{"formula": "BeZnS2", "sg": "R3m", "xc": "r²SCAN", "volume of the unit cell (hexagonal axes, Z = 3) [Å³]": 203.9}